First-principles data

Calculations on TiS2 in P63/mmc, No. 194 with LDA yield a unit cell volume (Z = 2) of 106.4 Å³.
Calculations on La4O3 in I4/mmm, No. 139 with SevenNet-0 (machine-learned potential) yield a unit cell volume of 278.7 Å³, a number of atoms in the cell of 14 and a volume per atom of 19.91 Å³.
With HSE06, we obtain for ScIn2Te2S2 in Cm, No. 8 a unit cell volume of 384.2 Å³ and a number of formula units Z of 2.
Calculations on SrAu2In2 in Pnma, No. 62 with r2SCAN yield a unit cell volume (Z = 4) of 496.6 Å³ and a volume per atom of 24.83 Å³.
Calculations on Ta3AlC2 MAX phase with PET-MAD-S 1.6 (machine-learned potential) yield a unit cell volume of 157.8 Å³ and a number of atoms in the cell of 12.
With RPBE, we obtain for Ni2HfSnO6 in R3, No. 146 a unit cell volume (hexagonal axes, Z = 3) of 357.4 Å³.
Calculations on MoRu7 in P-6m2, No. 187 with GFN1-xTB (tight binding) yield a unit cell volume (8 atoms) of 117.4 Å³.
With LDA, we obtain for Zr2NbAu in P4/mmm, No. 123 a unit cell volume (Z = 1) of 75.54 Å³.
Calculations on ordered CsNbTe0.5S0.5Se2 in P1, No. 1 with HSE06 yield a unit cell volume of 356.1 Å³ and a number of atoms in the cell of 10.
With LDA, we obtain for Ni2CuAl3 in P-3m1 a unit cell volume (6 atoms) of 70.42 Å³.
With r2SCANh, we obtain for RaBaSe2 in R-3m a unit cell volume (hexagonal axes) of 459.7 Å³ and a number of atoms in the cell of 12.
Calculations on Ir2SnB2 in Fddd, No. 70 with PBE yield a unit cell volume of 599.6 Å³ and a number of formula units Z of 8.